compound	space group	theory	result
hexagonal N6O2Zr7	No. 194	r²SCAN	conventional cell volume (Z = 2) 367.2 Å³
Ca3(BO3)2	R-3c	r2SCANh	unit cell volume (hexagonal axes) 755.7 Å³; number of atoms in the cell 66
orthorhombic CaCu2Sn2	No. 63	r²SCAN	volume of the unit cell 427.0 Å³; number of atoms in the cell 20
tetragonal Ni2PtW	No. 119	GGA-PBEsol	volume of the conventional unit cell 101.8 Å³; number of atoms in the cell 8
hexagonal lanthanum oxide	No. 191	r²SCAN	cell volume V (Z = 1) 114.3 Å³
tetragonal As2CaMgNa2	No. 115	r²SCAN	unit cell volume 156.5 Å³; number of formula units Z 1
monoclinic Na2S2Se2SnZn	No. 5	PET-OMat-S (machine-learned potential)	unit cell volume (Z = 2) 440.2 Å³
hexagonal B4C4Li3Na	No. 187	r²SCAN	cell volume 98.72 Å³; number of formula units Z 1
monoclinic AuIn11Se36Si12	No. 5	r2SCAN+rVV10	cell volume V 2995 Å³; number of atoms in the cell 120; volume per atom 24.96 Å³
tetragonal tungsten oxytetrachloride	No. 79	GGA-PBE	unit-cell volume (Z = 2) 371.5 Å³
CuNiF6	R-3	r²SCAN	volume of the conventional unit cell (hexagonal axes) 260.4 Å³; number of atoms in the cell 24
monoclinic Cu5LuS4	No. 13	r²SCAN	unit-cell volume 330.4 Å³; number of formula units Z 2
K2YPuTe4	P2/m	r2SCAN+rVV10	cell volume (8 atoms) 286.2 Å³; volume per atom 35.77 Å³
trigonal Cd2KPrS4	No. 164	r²SCAN	unit cell volume (8 atoms) 215.5 Å³
rhombohedral ordered Ba0.5Sr0.5I2	No. 166	vdW-DF3-opt1	conventional cell volume (hexagonal axes, 18 atoms) 779.5 Å³
monoclinic Br3ScY	No. 12	HSE06+D3	volume of the conventional unit cell (20 atoms) 540.8 Å³; volume per atom 27.04 Å³
orthorhombic Br3CdIn	No. 62	DFT-LDA	volume of the unit cell (Z = 4) 554.6 Å³; volume per atom 27.73 Å³
trigonal CuNiS4Y	No. 156	r2SCAN+rVV10	cell volume 131.7 Å³; number of formula units Z 1
LaYSc2O6	P4/mmm	PET-OMat-S (machine-learned potential)	unit cell volume 132.6 Å³; number of atoms in the cell 10; volume per atom 13.26 Å³
tetragonal Al4Co2TaTi	No. 99	PET-OMat-S (machine-learned potential)	cell volume V 117.0 Å³; number of atoms in the cell 8; volume per atom 14.63 Å³
cubic AlCuLiNi	No. 216	r²SCAN	cell volume (Z = 4) 188.0 Å³
orthorhombic Se4SnTa2	No. 44	PET-OMat-S (machine-learned potential)	unit cell volume (14 atoms) 340.8 Å³
monoclinic Bi2Rh3Se2	No. 12	GGA-PBEsol	cell volume V 568.1 Å³; number of atoms in the cell 28
Bi3AsO4F4	P1	r2SCAN+D3(BJ)-ATM	unit cell volume 203.8 Å³; number of formula units Z 1